DFT results

1. HgCd$_{2}$S$_{3}$ [No. 9], H$_{\mathrm{i}}$ center: HSE06 (+/0) level relative to the valence band maximum 1.51 eV, (+/0) level's depth below the conduction band minimum 0.01 eV
2. magnesium orthosilicate [No. 164], H$_{\mathrm{i}}$ center: DD-RSH-CAM (+/-) level relative to the valence band maximum 6.61 eV, (+/-) level's depth below the conduction band minimum 2.50 eV